Computed values

Within HSE06 hybrid DFT, the (100) surface plane of zinc blende ZnO (top layer half a plane of Zn, then O, from the bulk band edges) is found to have a surface electron affinity of 3.65 eV. When ZnO (P63mc) is measured, the surface electron affinity is 4.5 eV.

Within DFT (PBEsol), the (111) surface plane of vacancy-ordered double perovskite cesium hexachlorotellurate(IV) (6.0 Å film) is found to have a surface electron affinity of 3.29 eV.

Within HSE06 hybrid DFT, the (101) surface plane of triclinic C10H4O4Pb [P-1, #2] (top layer O, then O and C, from the bulk band edges) is found to have a surface electron affinity of 3.50 eV.

The (100) surface plane of monoclinic Rb2WO4 (dirubidium tungstate) [C2/m, #12] (top layer Rb, then O, from the bulk band edges) was studied in HSE06 hybrid DFT, where its surface electron affinity equals -0.47 eV.